| formula | symmetry | theory | result |
|---|---|---|---|
| MgGaAlTe₄ | I-4, #82 | r2SCAN + SOC | valence split off energy 0.81 eV; valence spin splitting 0.00 meV; valence spin splitting coefficient α 0.07 eV Å; conduction spin splitting 0.00 meV; conduction spin splitting coefficient α 0.08 eV Å |
| RbZn₄As₃ | P4/mmm, #123 | r2SCAN + SOC | valence split off energy 0.27 eV; valence spin splitting 0.00 meV; valence spin splitting coefficient α 0.00 eV Å; conduction spin splitting 0.00 meV; conduction spin splitting coefficient α 0.00 eV Å |
| BaSr2CaS4 | P2/m | r2SCAN + SOC | valence split off energy 0.13 eV; valence spin splitting 0.00 meV; valence spin splitting coefficient α 0.00 eV Å; conduction spin splitting 0.00 meV; conduction spin splitting coefficient α 0.00 eV Å |
| SrCaSeS | R3m, #160 | r2SCAN + SOC | valence split off energy 0.28 eV; valence spin splitting 0.00 meV; conduction spin splitting 0.00 meV |
| BaCaYSbO₆ | F-43m, #216 | r2SCAN + SOC | valence split off energy 0.018 eV; valence spin splitting 0.00 meV; conduction spin splitting 0.00 meV |